Simulation summary

Sr3MoO6 (R-3, rhombohedral), W(Mo) defect; r2SCAN, against HSE06's band edges; photon energy ħω_max at the maximum of the defect emission band 1.72 eV; classical capture barrier 0.53 eV